Task: estimate the r²SCAN+rVV10 result for K5AuP2 in P63/mmc.
Answer: unit cell volume (Z = 2) 504.5 Å³ and volume per atom 31.53 Å³

Q: What does HSE12s+SOC give for HfNZr in Pmn21?
A: The unit cell volume (6 atoms) is 93.51 Å³ and the volume per atom is 15.59 Å³.

Q: What does r²SCAN give for Nb5PdRu6 in Immm?
A: The unit cell volume (Z = 2) is 373.4 Å³.

Task: estimate the r²SCAN result for HfS5SnSr in P21/m.
Answer: unit cell volume 1516 Å³ and number of formula units Z 8

Q: What does PET-OMAD-S (machine-learned potential) give for In6N2AsPSb2 in Cm?
A: The unit cell volume is 597.5 Å³ and the number of atoms in the cell is 24.

Task: estimate the PBE result for NbW3 in Fm-3m.
Answer: unit cell volume 264.4 Å³ and number of formula units Z 4

Task: estimate the r²SCAN+rVV10 result for Nb2O5 in C2221.
Answer: unit cell volume (Z = 4) 331.2 Å³

Task: estimate the PET-OMAD-S (machine-learned potential) result for pyrite-type As2Pd.
Answer: unit cell volume 215.3 Å³, number of atoms in the cell 12 and volume per atom 17.94 Å³

Task: estimate the r²SCAN result for CdInSbSe in R3m.
Answer: unit cell volume (hexagonal axes) 386.7 Å³ and number of formula units Z 3

Task: estimate the r²SCAN result for Cr in Im-3m.
Answer: unit cell volume 22.39 Å³ and number of atoms in the cell 2

Task: estimate the PBEsol+D3(BJ) result for CdCu2SiTe4 in Ama2.
Answer: unit cell volume (Z = 4) 841.2 Å³

Q: What does MACE-MPA-0 (machine-learned potential) give for OZr3 in P-31c?
A: The unit cell volume is 291.3 Å³ and the number of atoms in the cell is 16.

Task: estimate the r²SCAN result for BeGeN2 in P41212.
Answer: unit cell volume (Z = 4) 153.4 Å³

Task: estimate the PBEsol result for Cs2FH4In in P4/mmm.
Answer: unit cell volume 175.3 Å³ and number of formula units Z 1

Q: What does r²SCAN+rVV10 give for AgLaSr2Te4 in P2/m?
A: The unit cell volume is 274.5 Å³ and the number of atoms in the cell is 8.

Task: estimate the PET-OMAD-S+D3(BJ) (machine-learned potential) result for MgO2Zn in P3m1.
Answer: unit cell volume 139.5 Å³ and number of atoms in the cell 12